With DFT-r2SCAN, we obtain for tetragonal Ga$_2$NAs (No. 115) a minimum optical phonon frequency ω$_{min}$ at the Γ point (imaginary modes negative) of 68.61 cm⁻¹. With r2SCAN+rVV10, we obtain for InGeTe3 (P21/m) a DOS at E$_F$ with SOC of 0.28 per eV per atom. With DFT (LDA), we obtain for B2 CoSi (strained +2.25% in shear between [001] and [110]) a magnetization M of 0.08 μB per atom. With MACE-MPA-0 (machine-learned potential), we obtain for trigonal InGa$_5$As$_6$ (No. 157) a minimum optical phonon frequency ω$_{min}$ at the Γ point (imaginary modes negative) of 54.65 cm⁻¹. Calculations on BaTiOF4 (Pbcm) with DFT-r2SCAN yield a K/G of 2.14, a P-wave velocity V$_P$ of 4.58 km s⁻¹, a transverse sound velocity of 2.46 km s⁻¹, an average sound velocity of 2.74 km s⁻¹, a T$_D$ of 339 K and an amorphous limit of the lattice thermal conductivity of 0.91 W/mK. With HSE12s, we obtain for a neutral platinum-site vacancy in tetragonal Ir$_3$PtAl$_4$ (No. 123) (supercell size: 32 atoms) a mean density of states in a window of roughly ±0.4 eV centred on E$_F$ of 0.151 states/eV per atom. With DFT-r2SCAN, we obtain for rhombohedral Ir$_2$Ge$_3$ (No. 167) a L* of 74, a CIELAB red-green coordinate a* of 0.00 and a colour coordinate b* of 0.00. Calculations on tetragonal Hf$_3$NbZn$_{12}$ (No. 123) with DFT-r2SCAN yield an electric field gradient V$_{zz}$ at Nb of -2.93 ×10²¹ V/m², a Nb-site field-gradient asymmetry parameter of 0.00, a Nb quadrupolar coupling magnitude of 22.7 MHz and a highest ν$_{NQR}$(Nb) of 3.78 MHz. With DFT-HSE06, we obtain for monoclinic Rb$_{12}$GaGe$_4$NbS$_{18}$ (No. 8) a calculated bandgap of 1.61 eV. Calculations on orthorhombic W$_5$Ag (No. 65) (-1% isotropic strain within the (001) plane) with EAM (force field) yield an average volume per atom of 16.2 Å³ per atom. Calculations on tetragonal AgGa$_2$Ge (No. 123) with DFT-HSE06 yield a minimum optical phonon frequency ω$_{min}$ at the Γ point (imaginary modes negative) of 40.53 cm⁻¹. With DFT-HSE06, we obtain for germanium-site vanadium in orthorhombic TlLaGeSe$_4$ (No. 61) a (0/+1) CTL above the VBM of 0.56 eV, a (0/+1) CTL below the CBM of 1.43 eV, a (-1/0) CTL above the VBM of 0.96 eV and a (-1/0) CTL below the CBM of 1.03 eV.